Simulation summary

With r2SCAN meta-GGA, we obtain for orthorhombic lutetium orthoaluminate a self-trapping energy EST for electrons of 0.50 eV, a depth of the electron polaron state below the conduction band minimum of 1.93 eV and an energy level below the CBM of an electron self-trapped on Lu of 1.93 eV.
With r2SCAN meta-GGA, we obtain for BiBO₃ (bismuth orthoborate) (space group P2₁/c) a self-trapping energy EST for electrons of 0.66 eV, a depth of the electron polaron state below the conduction band minimum of 2.48 eV and an energy level below the CBM of an electron self-trapped on Bi of 2.48 eV.
Calculations on KCuO (space group I4/mmm) with r2SCAN meta-GGA (remark: no self-trapped carrier was found) yield a self-trapping energy EST for electrons of 0.00 eV.